Calculated properties

cubic ordered Mg0.125Zn0.875Se (No. 216), titanium substituting for magnesium
functional: DD-RSH-CAM
remark: further charges may be stable
PL peak position for radiative hole capture by the 0 charge state: 1.31 eV